Calculated properties

Formula & Space group & Case & Functional & Result \\
\hline
Ta$_{5}$Ni$_{4}$P$_{4}$ & No. 87 & - & r2SCAN & specific heat at 300 K 0.234 J/(g K); electrons part of heat capacity 4 J/(mol K) \\
HfRhSi2 & Pnma & - & r2SCAN & energy above hull 59 meV/atom; cohesive energy 6.08 eV/atom; states at Fermi level 0.41 per eV per atom; unenhanced Sommerfeld coefficient 3.88 mJ/(mol K²); density 9.35 g/cm³; formation energy with spin-orbit coupling -0.793 eV/atom \\
CoGaAsO & P4/nmm & - & r2SCAN & energy above hull 436 meV/atom; cohesive energy 3.90 eV/atom; states at Fermi level 0.32 per eV per atom; unenhanced Sommerfeld coefficient 3.04 mJ/(mol K²); density 5.83 g/cm³ \\
Li$_{2}$HfF$_{6}$ & No. 162 & - & r2SCAN & vibrational entropy (50 K) 12.6 J/(mol K); vibrational entropy (100 K) 47.7 J/(mol K); vibrational entropy (200 K) 129.6 J/(mol K); vibrational entropy (298 K) 198.0 J/(mol K); vibrational entropy (600 K) 339.3 J/(mol K); vibrational entropy (1000 K) 450.0 J/(mol K) \\
DyCrO$_{4}$ zircon & - & - & r2SCAN & energy above hull 0.0 meV/atom; states at Fermi level 0.28 per eV per atom; unenhanced Sommerfeld coefficient 3.96 mJ/(mol K²); density 5.89 g/cm³; net moment without 4f moments 1 μB per formula unit \\
C$_{8}$H$_{6}$Br$_{2}$Cl$_{2}$CuN$_{4}$ & No. 14 & - & r2SCAN+rVV10 & vibrational entropy (50 K) 60 J/(mol K); vibrational entropy (100 K) 145 J/(mol K); vibrational entropy (200 K) 271 J/(mol K); vibrational entropy (298 K) 370 J/(mol K); vibrational entropy (600 K) 607 J/(mol K); vibrational entropy (1000 K) 833 J/(mol K) \\
LaAuSb & P63/mmc & - & r2SCAN+rVV10 & isochoric heat capacity (50 K) 40.8 J/(mol K); isochoric heat capacity (100 K) 62.4 J/(mol K); isochoric heat capacity (200 K) 71.4 J/(mol K); isochoric heat capacity (298 K) 73.2 J/(mol K); isochoric heat capacity (600 K) 74.4 J/(mol K); isochoric heat capacity (1000 K) 74.7 J/(mol K) \\
BaCu$_{2}$Ge$_{2}$ & No. 139 & - & r2SCAN & energy above hull 37 meV/atom; cohesive energy 3.86 eV/atom; states at Fermi level 0.37 per eV per atom; unenhanced Sommerfeld coefficient 4.40 mJ/(mol K²); density 6.78 g/cm³ \\
Y$_{3}$RhGe$_{3}$ & No. 12 & - & r2SCAN & energy above hull 2 meV/atom; cohesive energy 5.22 eV/atom; states at Fermi level 0.45 per eV per atom; unenhanced Sommerfeld coefficient 7.42 mJ/(mol K²); density 6.57 g/cm³ \\
PdZnO2 & R-3m & +3.6% shear strain between [1-100] and [0001] & PBEsol+DMFT & electronic heat capacity coefficient γ 6.752 mJ/(mol K²) \\
Ca$_{3}$UHf$_{2}$N$_{6}$ & No. 12 & - & r2SCAN & energy above hull 11 meV/atom; cohesive energy 6.16 eV/atom; states at Fermi level 0.25 per eV per atom; unenhanced Sommerfeld coefficient 7.1 mJ/(mol K²); density 8.16 g/cm³; formation energy with spin-orbit coupling -1.738 eV/atom \\
Pd$_{2}$CuZn$_{5}$ & No. 139 & - & r2SCAN & energy above hull 53 meV/atom; cohesive energy 2.74 eV/atom; states at Fermi level 0.28 per eV per atom; unenhanced Sommerfeld coefficient 5.28 mJ/(mol K²); density 9.21 g/cm³ \\